Simulation summary

According to r²SCAN+rVV10 shifted to the HSE06 gap, (NH4)2PdCl6 (Fm-3m) has a long-wavelength index of refraction of 2.10, an electronic part of the relative permittivity (ε_el) of 4.39, a refractive index at a wavelength of 589 nm of 2.31, a photon energy at which the direct absorption coefficient reaches 1 μm⁻¹ of 2.73 eV, a computed absorption edge offset above E_g of 0.60 eV and a photon energy at which the direct absorption coefficient reaches 10 μm⁻¹ of 2.87 eV.
According to DFT (LDA), CsLuTe2 (P63/mmc, no. 194) has a computed minimum direct energy gap of 1.661 eV.